Computed values

| Formula | Symmetry | Method | Remark | Result |
|---|---|---|---|---|
| CaTaAs<sub>2</sub>F<sub>13</sub> | P1 | DFT-r2SCAN | - | volume of the unit cell (Z = 1) 281.4 Å³ |
| C<sub>18</sub>H<sub>48</sub>Si<sub>4</sub>Sn | R3 | r2SCAN+rVV10 | - | volume of the unit cell (hexagonal axes, 213 atoms) 1960 Å³ |
| TiMoCo<sub>4</sub> | F-43m | DFT-r2SCAN | - | volume of the unit cell (24 atoms) 282.7 Å³ |
| CaLa<sub>2</sub>P | R-3m | PET-OMat-S (machine-learned potential) | - | volume of the unit cell (hexagonal axes) 441.7 Å³; number of formula units Z 3 |
| Y<sub>2</sub>Pt<sub>3</sub>AgGe<sub>4</sub> | P-4m2 | DFT-r2SCAN | - | volume of the unit cell (Z = 1) 187.3 Å³; volume per atom 18.73 Å³ |
| UCoP<sub>2</sub> | P4/nmm | DFT-r2SCAN | doubtful | volume of the unit cell 127.4 Å³; number of atoms in the cell 8 |
| CaIrGa<sub>6</sub> | P4/mmm | MACE-MPA-0 (machine-learned potential) | - | volume of the unit cell 155.8 Å³; number of formula units Z 1 |
| spinel ZnIn2O4 | Fd-3m | DFT-r2SCAN | - | volume of the unit cell (56 atoms) 711.2 Å³ |
| CeHf<sub>2</sub>GeO<sub>8</sub> | I-42m | DFT-HSE06 | - | volume of the unit cell (Z = 2) 277.4 Å³ |
| Ba3La3ScSe8 | R-3m | r2SCAN+rVV10 | - | volume of the unit cell (hexagonal axes) 1455 Å³; number of atoms in the cell 45 |
| Ba17Cr12SnS36 | P1 | DFT-HSE06 | - | volume of the unit cell 1565 Å³; number of atoms in the cell 66; volume per atom 23.71 Å³ |
| AlB<sub>3</sub>As<sub>4</sub> | Imm2 | PET-MAD-S 1.6+D3(BJ) (machine-learned potential) | doubtful: it relaxed to a cell whose proportions differ from the given one's by over 8% | volume of the unit cell (16 atoms) 331.7 Å³ |
| BaSr<sub>2</sub>Al<sub>5</sub> | P6<sub>3</sub>/mmc | DFT-r2SCAN | - | volume of the unit cell 436.0 Å³; number of atoms in the cell 16 |
| TaNb<sub>2</sub>N<sub>4</sub> | I4/mmm | DFT-PBEsol | - | volume of the unit cell 154.8 Å³; number of atoms in the cell 14 |
| CuSi<sub>3</sub> | R-3m | DFT-r2SCAN | - | volume of the unit cell (hexagonal axes, 96 atoms) 1732 Å³ |
| SnGe<sub>4</sub>SiN<sub>8</sub> | I-4 | DFT-PBEsol | - | volume of the unit cell 324.7 Å³; number of atoms in the cell 28 |
| AuCu3-type lanthanum tristannide | - | PBEsol+D3 | - | volume of the unit cell (4 atoms) 103.1 Å³; volume per atom 25.78 Å³ |
| Cr3Ni12Ga | P4/mmm | DFT-r2SCAN | - | volume of the unit cell 175.7 Å³; number of formula units Z 1 |
| MgAg<sub>2</sub>GeSe<sub>4</sub> | Fmm2 | DFT-r2SCAN | - | volume of the unit cell 826.8 Å³; number of atoms in the cell 32 |
| MgBeGe<sub>2</sub>As<sub>4</sub> | I-4 | DFT-r2SCAN | - | volume of the unit cell (Z = 2) 354.9 Å³; volume per atom 22.18 Å³ |
| NiAg<sub>3</sub>Cu<sub>4</sub> | Pmm2 | PET-OMat-S (machine-learned potential) | - | volume of the unit cell 111.1 Å³; number of atoms in the cell 8 |
| NbZrV<sub>2</sub>Si<sub>4</sub> | Pmm2 | PET-OMat-S (machine-learned potential) | - | volume of the unit cell (8 atoms) 122.4 Å³; volume per atom 15.30 Å³ |
| LiAgZnGaAlS<sub>5</sub> | P2<sub>1</sub> | DFT-HSE06 | - | volume of the unit cell 412.6 Å³; number of formula units Z 2; volume per atom 20.63 Å³ |
| MgCN3H3 | P63/m | DFT-r2SCAN | - | volume of the unit cell (16 atoms) 125.8 Å³ |
| Mn<sub>3</sub>SeS<sub>3</sub> | I-43m | DFT-r2SCAN | - | volume of the unit cell (Z = 8) 1057 Å³; volume per atom 18.88 Å³ |
| Cu<sub>11</sub>Au<sub>7</sub>Si<sub>2</sub> | P1 | DFT-r2SCAN | - | volume of the unit cell 276.4 Å³; number of formula units Z 1 |
| Ca<sub>2</sub>LaGaN | P4/mmm | HISS | - | volume of the unit cell 120.4 Å³; number of atoms in the cell 5; volume per atom 24.08 Å³ |
| Hf<sub>2</sub>PdN | P6<sub>3</sub>/mmc | DFT-PBEsol | - | volume of the unit cell (8 atoms) 119.0 Å³ |
| B<sub>4</sub>NP<sub>3</sub> | R3m | DFT-r2SCAN | - | volume of the unit cell (hexagonal axes) 247.0 Å³; number of atoms in the cell 24 |
| TaRhCoHg | I-4m2 | DFT-r2SCAN | - | volume of the unit cell 120.9 Å³; number of atoms in the cell 8 |
| Ag5Mg3F12 | P-62m | DFT-r2SCAN | - | volume of the unit cell (20 atoms) 255.8 Å³; volume per atom 12.79 Å³ |
| Cu2CdSnSe2Te2 | Fmm2 | DFT-r2SCAN | - | volume of the unit cell 874.7 Å³; number of atoms in the cell 32; volume per atom 27.33 Å³ |